First-principles data

* Ni3Te2 (Ibam): r2SCAN Ni–Te nearest-neighbor distance 2.50 Å